Simulation summary

tetragonal Bi3O2Se3 [I4/mmm, No. 139] by r2SCAN+rVV10 shifted to the HSE06 gap => n(E ⊥ c) at 589 nm 4.49, nc(589 nm) 3.72
SrGd2Co2O7 [P21] by r2SCAN+U shifted to the HSE06 gap => nc(589 nm) 2.61, refractive index along the b axis at 589 nm 3.95, real part of the refractive index for E ∥ a at 589 nm 3.95
orthorhombic CsO4PPb [Pnma, No. 62] by r2SCAN shifted to the HSE06 gap => real part of the refractive index for E ∥ a at 589 nm 1.84, refractive index along the b axis at 589 nm 1.83, nc(589 nm) 1.82
monoclinic F5GaIn2 [C2/c, No. 15] by r2SCAN+rVV10 shifted to the HSE06 gap => refractive index n at 589 nm for polarisation normal to (100) 1.98, refractive index along the b axis at 589 nm 2.07, nc(589 nm) 2.29
LiSr2SiO4F [P21/m] by r2SCAN shifted to the HSE06 gap => refractive index along the b axis at 589 nm 1.68, refractive index at 589 nm for light polarized at 34° to a 1.69, 589 nm refractive index for polarization 12° off the c-axis 1.71
monoclinic PaSe6Sr2Tl3 [C2/m, No. 12] by r2SCAN+rVV10 shifted to the HSE06 gap => real part of the refractive index for E ∥ a at 589 nm 2.72, refractive index along the b axis at 589 nm 2.73, refractive index at 589 nm normal to the ab plane 2.89
orthorhombic F4LiTi [Cmmm, No. 65] by r2SCAN+U shifted to the HSE06 gap => real part of the refractive index for E ∥ a at 589 nm 1.58, refractive index along the b axis at 589 nm 1.48, nc(589 nm) 1.53
rhombohedral AlGePo [R-3m, No. 166] by r2SCAN+rVV10 shifted to the HSE06 gap => n(E ⊥ c) at 589 nm 3.69, nc(589 nm) 3.55
trigonal I6LiRbTe [P312, No. 149] by r2SCAN+rVV10 shifted to the HSE06 gap => n(E ⊥ c) at 589 nm 2.93, nc(589 nm) 2.71
CaCrO(PO4) [C2/c] by r2SCAN+U shifted to the HSE06 gap => index of refraction at 589 nm approximately perpendicular to the bc-plane 1.76, refractive index along the b axis at 589 nm 1.84, 589 nm refractive index for polarization 3° off the c-axis 1.94
orthorhombic GeInNaS4 [Cmcm, No. 63] by r2SCAN+rVV10 shifted to the HSE06 gap => real part of the refractive index for E ∥ a at 589 nm 2.19, refractive index along the b axis at 589 nm 2.37, nc(589 nm) 2.36
monoclinic CaGe2O7Zr [C2, No. 5] by r2SCAN shifted to the HSE06 gap => 589 nm refractive index for polarization 14° off the c-axis 1.80, refractive index along the b axis at 589 nm 1.83, refractive index at 589 nm for light polarized at 26° to a 1.83
monoclinic I3Se [C2/m, No. 12] by r2SCAN+rVV10 shifted to the HSE06 gap => refractive index at 589 nm for light polarized at 49° to a 2.51, 589 nm refractive index for polarization 40° off the c-axis 4.05, refractive index along the b axis at 589 nm 5.97
orthorhombic MgSe2 [Pnnm, No. 58] by r2SCAN shifted to the HSE06 gap => real part of the refractive index for E ∥ a at 589 nm 3.03, refractive index along the b axis at 589 nm 2.65, nc(589 nm) 2.45
rhombohedral GePb3Se4 [R3m, No. 160] by r2SCAN+rVV10 shifted to the HSE06 gap => n(E ⊥ c) at 589 nm 4.92, nc(589 nm) 4.56
trigonal As2Ga2O7Rb2 [P-3m1, No. 164] by r2SCAN shifted to the HSE06 gap => n(E ⊥ c) at 589 nm 1.73, nc(589 nm) 1.68